Calculated properties

Compound  Space group  Theory  Result
Zr2GeAs3  P-4m2  PBEsol  conventional cell volume 110.9 Å³; number of atoms in the cell 6; volume per atom 18.48 Å³
Co-Cu-Sn compound Co₅CuSn₂  Pmm2  PBEsol  conventional cell volume 100.4 Å³; number of atoms in the cell 8
Ba₂ZrPdO₆ (barium zirconium palladium oxide)  Fm3̄m  rSCAN  conventional cell volume (40 atoms) 548.3 Å³; volume per atom 13.71 Å³
NiCoF6  R-3  r²SCAN+U  conventional cell volume (hexagonal axes, 24 atoms) 262.8 Å³; volume per atom 10.95 Å³